At the DFT (r2SCAN) level, orthorhombic NaTmGeO₄ [Pnma] (remark: without LO-TO splitting) shows a highest zone-center phonon of 848 cm⁻¹. According to DFT (r2SCAN), monoclinic NH₄GdP₄O₁₂ [C2/c] (remark: without LO-TO splitting) has a highest zone-center phonon of 3372 cm⁻¹. According to r²SCAN+U, Cr(PO4)F [C2/c] (remark: without LO-TO splitting) has a highest zone-center phonon of 1051 cm⁻¹. According to PET-OMAD-S (machine-learned potential), hexagonal TiSe [P6₃/mmc] (+1% uniaxial strain along [0001]) (remark: without LO-TO splitting) has a highest zone-center phonon of 279 cm⁻¹. At the DFT (r2SCAN) level, orthorhombic Pb₂HfSnO₆ [Imm2] (remark: without LO-TO splitting) shows a highest zone-center phonon of 810 cm⁻¹. According to PET-OMat-S (machine-learned potential), hexagonal LaRh₃Al₂ [P6/mmm] (remark: without LO-TO splitting) has a highest zone-center phonon of 378 cm⁻¹. At the r²SCAN+D3(BJ) level, triclinic C₆Al₂Cl₁₀N₂S₄ [P1̄] (at 1.5 GPa) (remark: without LO-TO splitting) shows a highest zone-center phonon of 1549 cm⁻¹. According to PET-OMat-S (machine-learned potential), cubic BaCaZnIn [F4̄3m] (remark: without LO-TO splitting) has a highest zone-center phonon of 123 cm⁻¹.